Calculated properties

- Sc12CuIn3 (space group P4/mmm, No. 123): r2SCAN EFG Vzz (Cu) 1.29 ×10²¹ V/m², ηQ(Cu) 0.00, magnitude of the Cu quadrupole coupling constant 6.88 MHz, position of the highest-frequency peak in the copper NQR spectrum 3.44 MHz
- LaNiAs2 (space group Cmcm, No. 63): r2SCAN product of resistivity and electron mean free path along the least favourable axis 60.6 ×10⁻¹⁶ Ω m²
- Sr4Nb2O9 (space group P63/m): r2SCAN (remark: has imaginary modes) most negative phonon frequency -29 cm-1, largest phonon frequency in the Brillouin zone 803 cm-1
- Hf2Pd2Al (space group P4/mbm, No. 127): r2SCAN modulus of rigidity 54.4 GPa, elastic modulus 146 GPa, Poisson's coefficient ν 0.34, density ρ 10.9 g/cm³, bulk modulus 154 GPa, universal anisotropic index 0.37
- Sc6Ru5Ag (space group Immm, No. 71): r2SCAN average interband contribution to Im(ε) in the 800–2500 nm range 25
- Hf2ZrN4 (space group Cmcm): r2SCAN+rVV10 enthalpy of formation -1.9 eV atom⁻¹
- Ge5Se6 (space group R-3m, No. 166): r2SCAN+rVV10 atomic volume 22 Å3/atom
- Ag2InGaS4 (space group I-4, No. 82), H(i) center: HSE06 (+1/0) donor level above the valence band 1.80 eV, donor ionization energy (+1/0) 0.03 eV, acceptor ionization energy (0/-1) 1.83 eV, (0/-1) acceptor level below the conduction band 0.00 eV
- CaTiRuO6 (space group P-3): r2SCAN fractional change in magnetic moment per fractional change in volume 0.06, bulk modulus 97.9 GPa
- GaN/Si0.1Zr0.9O2 interface: r2SCAN (remark: a learned potential made the glass) density of the dielectric 4.92 g/cm³, relative permittivity of the insulating film at optical frequencies 4.24
- AmAtF (space group P4/nmm, No. 129): r2SCAN+rVV10 in-plane (ab) electron effective mass 0.22 m_0, me* along c 0.26 m_0
- Sc6SbTe2 (space group Pnma, No. 62): r2SCAN modulus of rigidity 44.6 GPa, elastic modulus 111 GPa, Poisson's coefficient ν 0.25, density ρ 5.00 g/cm³, bulk modulus 73.1 GPa, universal anisotropic index 0.32